Calculated properties

Crystal, Space group, Theory, Result, expt.
CsNp2O7, Pc, r²SCAN, mass density 6.51 g/cm³; decomposition energy ΔEd (compound minus competing phases) 18 meV/atom; E_coh 5.65 eV atom⁻¹, -
CrF3Li4O2, P21/m, r2SCAN+rVV10, mass density 3.41 g/cm³; decomposition energy ΔEd (compound minus competing phases) 42 meV/atom; E_coh 4.72 eV atom⁻¹, -
NbRhSb, Pnma, r²SCAN, mass density 9.88 g/cm³; decomposition energy ΔEd (compound minus competing phases) 221 meV/atom; E_coh 5.19 eV atom⁻¹; density of states at the Fermi level 0.37 per eV per atom, -
Li7Rh6IrB4, Cmmm, r²SCAN, mass density 6.73 g/cm³; E_coh 4.63 eV atom⁻¹; density of states at the Fermi level 0.321 per eV per atom, -
Co2CrFe, P4/mmm, r²SCAN, mass density 8.21 g/cm³; E_coh 4.31 eV atom⁻¹; density of states at the Fermi level 0.678 per eV per atom, -
Cu4Pd, P42/m, PBE, mass density 9.43 g/cm³; decomposition energy ΔEd (compound minus competing phases) 10 meV/atom; E_coh 3.63 eV atom⁻¹; density of states at the Fermi level 0.32 per eV per atom, -
CaSn3, Pm-3m, PBE, mass density 6.04 g/cm³; decomposition energy ΔEd (compound minus competing phases) -36 meV/atom; E_coh 3.25 eV atom⁻¹; density of states at the Fermi level 0.25 per eV per atom, density 5.989 g/cm³ (298 K)
HfTa3Te6, Cm, optB86b-vdW, mass density 9.25 g/cm³; density of states at the Fermi level 0.57 per eV per atom, -
fluorite-type NbH2, Fm-3m, r²SCAN, mass density 6.71 g/cm³; decomposition energy ΔEd (compound minus competing phases) -31 meV/atom; density of states at the Fermi level 0.32 per eV per atom, -
BaCrSe3, P63/mmc, PBE, mass density 5.62 g/cm³; decomposition energy ΔEd (compound minus competing phases) 53 meV/atom; E_coh 3.84 eV atom⁻¹; density of states at the Fermi level 1.27 per eV per atom, -
AlC2HgO6, R-3, r²SCAN, mass density 5.06 g/cm³; E_coh 5.26 eV atom⁻¹, -
Fe3Ga2Ir3, R-3m, r²SCAN, mass density 13.80 g/cm³; decomposition energy ΔEd (compound minus competing phases) 16 meV/atom; E_coh 5.44 eV atom⁻¹; density of states at the Fermi level 0.25 per eV per atom, -